| formula | symmetry | system | theory | hole mass by G0W0, in the lightest direction [mₑ] | assured density-of-states mass of the holes by G0W0 [mₑ] | complexity factor of the holes by G0W0 | assured complexity factor of the holes by G0W0 |
|---|---|---|---|---|---|---|---|
| Th3GeO8 | P4/nbm, tetragonal | start: r²SCAN, carriers: holes | G₀W₀@r2SCAN | 5.34 | 5.22 | 0.8 | 0.8 |